MoSeTe in P-6m2 / PBEsol (remark: doubtful) / hole effective mass (harmonic mean over directions) 0.768 m_0
cesium lithium vanadium sulfide (Cs2LiVS4) in Fddd, orthorhombic / LDA / hole effective mass (harmonic mean over directions) 1.824 m_0
cubic boron arsenide in F-43m, cubic, at 7.5 GPa / GFN1-xTB (tight binding) / hole effective mass (harmonic mean over directions) 0.203 m_0
chalcopyrite silver aluminium telluride / LDA / hole effective mass (harmonic mean over directions) 0.223 m_0
NaBiO3 (sodium bismuthate(V)) in R-3, rhombohedral, on the lattice of NaNbO3 / LDA (remark: doubtful) / hole effective mass (harmonic mean over directions) 3.178 m_0
GaAlO3 in R3m, +1% biaxial strain in the (0001) plane / LDA (remark: doubtful: it relaxed to a cell whose proportions differ from the given one's by over 8%) / hole effective mass (harmonic mean over directions) 0.739 m_0 / energy relative to the unstrained structure 2.655 meV/atom / mean in-plane stress σ∥ (positive = tensile) 4.865 GPa
ordered Ga0.5Al0.5N in R3m, rhombohedral, at 3 GPa / PBEsol+SOC / hole effective mass (harmonic mean over directions) 0.514 m_0
scandium yttrium gallium nitride (ScYGaN3) in P3m1, trigonal / LDA / hole effective mass (harmonic mean over directions) 0.621 m_0
MgCdBeS3 in P3m1 / PBEsol / hole effective mass (harmonic mean over directions) 0.519 m_0 / Voigt–Reuss–Hill shear modulus 19.57 GPa / VRH Young's modulus 53.41 GPa / C11 89.46 GPa / C12 45.79 GPa
2H-tin(IV) sulfide in P-3m1, trigonal, +1% biaxial strain in the (0001) plane / PBE+D3 / hole effective mass (harmonic mean over directions) 0.545 m_0 / energy relative to the unstrained structure 2.047 meV/atom / mean in-plane stress σ∥ (positive = tensile) 1.398 GPa
barium silver sulfide (BaAg2S2) in I4/mmm, tetragonal / r2SCAN / hole effective mass (harmonic mean over directions) 0.961 m_0
ordered AlP0.75As0.25 in Amm2, orthorhombic / LDA / hole effective mass (harmonic mean over directions) 0.290 m_0